Computed values

Compound & Symmetry & System & Theory & Result \\
\hline
RbAlSiO4 & Pna21 & at 300 K & DFT (r2SCAN) & ω at 50% κ_ph accumulation (100 nm grains) 185 cm⁻¹; ω at 90% κ_ph accumulation (100 nm grains) 548 cm⁻¹ \\
CuSeO₄ (copper selenate) & P2₁/m & temp. 300 K & DFT (r2SCAN) & ω at 50% κ_ph accumulation (100 nm grains) 75 cm⁻¹; ω at 90% κ_ph accumulation (100 nm grains) 255 cm⁻¹ \\
YBaGe₄N₇ & P6₃mc & temp. 300 K & DFT (r2SCAN) & ω at 50% κ_ph accumulation (100 nm grains) 104 cm⁻¹; ω at 90% κ_ph accumulation (100 nm grains) 276 cm⁻¹ \\
Ti₃O₃N₂ & Cm & temp. 600 K & DFT (r2SCAN) & ω at 50% κ_ph accumulation (100 nm grains) 98 cm⁻¹; ω at 90% κ_ph accumulation (100 nm grains) 313 cm⁻¹ \\
MnBa₂O₃F & P4/nmm & temp. 300 K & r2SCAN+U & ω at 50% κ_ph accumulation (100 nm grains) 76 cm⁻¹; ω at 90% κ_ph accumulation (100 nm grains) 274 cm⁻¹ \\
Cr₃Mn₃O₈ & C2/m & temp. 300 K & r2SCAN+U & ω at 50% κ_ph accumulation (100 nm grains) 108 cm⁻¹; ω at 90% κ_ph accumulation (100 nm grains) 263 cm⁻¹ \\
LiMnF4 & P21/c & at 300 K & r2SCAN+U & ω at 50% κ_ph accumulation (100 nm grains) 88 cm⁻¹; ω at 90% κ_ph accumulation (100 nm grains) 295 cm⁻¹ \\
In₂ScFeO₆ & R3 & temp. 300 K & r2SCAN+U & ω at 50% κ_ph accumulation (100 nm grains) 91 cm⁻¹; ω at 90% κ_ph accumulation (100 nm grains) 226 cm⁻¹ \\
cubic strontium fluoride & - & temp. 300 K & DFT (r2SCAN) & ω at 50% κ_ph accumulation (100 nm grains) 108 cm⁻¹; ω at 90% κ_ph accumulation (100 nm grains) 237 cm⁻¹ \\
BaSCNCl & P2₁/m & temp. 300 K & DFT (r2SCAN) & ω at 50% κ_ph accumulation (100 nm grains) 44 cm⁻¹ \\
GdRbO₂ & R3̄m & temp. 300 K & DFT (r2SCAN) & ω at 50% κ_ph accumulation (100 nm grains) 90 cm⁻¹; ω at 90% κ_ph accumulation (100 nm grains) 176 cm⁻¹ \\
ReGaSi & P4/nmm & at 300 K & DFT (r2SCAN) & ω at 50% κ_ph accumulation (100 nm grains) 129 cm⁻¹; ω at 90% κ_ph accumulation (100 nm grains) 203 cm⁻¹ \\
Sr₂P₂S₆ & P2₁/c & temp. 300 K & DFT (r2SCAN) & ω at 50% κ_ph accumulation (100 nm grains) 40 cm⁻¹; ω at 90% κ_ph accumulation (100 nm grains) 93 cm⁻¹ \\
LaCo3Cr4O12 & Im-3 & at 600 K & r2SCAN+U & ω at 50% κ_ph accumulation (100 nm grains) 99 cm⁻¹; ω at 90% κ_ph accumulation (100 nm grains) 296 cm⁻¹ \\
double perovskite NbDySr₂O₆ & - & temp. 300 K & DFT (r2SCAN) & ω at 50% κ_ph accumulation (100 nm grains) 71 cm⁻¹; ω at 90% κ_ph accumulation (100 nm grains) 218 cm⁻¹ \\
YbCsSe₂ & P6₃/mmc & temp. 300 K & r2SCAN+rVV10 & ω at 50% κ_ph accumulation (100 nm grains) 46 cm⁻¹; ω at 90% κ_ph accumulation (100 nm grains) 80 cm⁻¹ \\
HfZnN₂ & P3m1 & temp. 600 K & DFT (r2SCAN) & ω at 50% κ_ph accumulation (100 nm grains) 90 cm⁻¹; ω at 90% κ_ph accumulation (100 nm grains) 208 cm⁻¹ \\
Ba2Sr2P2O & I4/mmm & at 300 K & r2SCAN+rVV10 & ω at 50% κ_ph accumulation (100 nm grains) 62 cm⁻¹; ω at 90% κ_ph accumulation (100 nm grains) 270 cm⁻¹ \\
Ca2VO3 & P-3m1 & at 300 K & r2SCAN+U & ω at 50% κ_ph accumulation (100 nm grains) 187 cm⁻¹; ω at 90% κ_ph accumulation (100 nm grains) 291 cm⁻¹ \\
PtCo₅S₈ & F4̄3m & temp. 600 K & DFT (r2SCAN) & ω at 50% κ_ph accumulation (100 nm grains) 67 cm⁻¹; ω at 90% κ_ph accumulation (100 nm grains) 219 cm⁻¹ \\
NbLaSr₂N₄ & Pmn2₁ & temp. 600 K & DFT (r2SCAN) & ω at 50% κ_ph accumulation (100 nm grains) 56 cm⁻¹; ω at 90% κ_ph accumulation (100 nm grains) 150 cm⁻¹ \\
tetragonal LaOF & P4/nmm & at 300 K & DFT (r2SCAN) & ω at 50% κ_ph accumulation (100 nm grains) 109 cm⁻¹; ω at 90% κ_ph accumulation (100 nm grains) 334 cm⁻¹ \\
Sr₆YMnB₆O₁₈ & P1̄ & temp. 300 K & r2SCAN+U & ω at 50% κ_ph accumulation (100 nm grains) 58 cm⁻¹; ω at 90% κ_ph accumulation (100 nm grains) 178 cm⁻¹ \\
Be₂SiO₄ (beryllium silicate) & R3̄ & temp. 600 K & DFT (r2SCAN) & ω at 50% κ_ph accumulation (100 nm grains) 169 cm⁻¹; ω at 90% κ_ph accumulation (100 nm grains) 400 cm⁻¹ \\